DFT results

According to AM05+U, Eu2Zn7Al [P-4m2, No. 115] (remark: another spin order may be lower) has a magnetic moment of 14.35 μB per formula unit.
At the r2SCAN+rVV10 level, AgRuCl4 [P-1, No. 2] shows a magnetic moment of 0.00 μB per formula unit.
At the r2SCAN+U level, CrSO4·3H2O [Cc] shows a magnetic moment of 0.00 μB per formula unit.
According to r2SCAN+U, GeMoO4 [Cmmm, No. 65] has a magnetic moment of 0.00 μB per formula unit.
At the DFT (PBEsol) level, MnCoPd2 [Pmmm, No. 47] shows a magnetic moment of 0.00 μB per formula unit.
According to r2SCAN+rVV10, GaCoF6 [R-3, No. 148] (remark: another spin order may be lower) has a magnetic moment of 4.0 μB per formula unit.
According to r2SCAN+rVV10, GaSn3Sb [C2/m, No. 12] has a magnetic moment of 0.00 μB per formula unit.
According to DFT (r2SCAN), HgTeS3 [P21] has a magnetic moment of 0.00 μB per formula unit.
At the DFT (r2SCAN) level, CuMnCr4Se8 [F-43m, No. 216] shows a magnetic moment of 16.00 μB per formula unit.
At the rev-vdW-DF2 level, ScTeI [Pmmn, No. 59] shows a magnetic moment of 0.00 μB per formula unit.
At the r2SCAN+U+rVV10 level, RbMnWBr6 [Pmma] shows a magnetic moment of 0.00 μB per formula unit.
According to r2SCAN+U, MgCo2O4 [Fd-3m] has a magnetic moment of 0.00 μB per formula unit.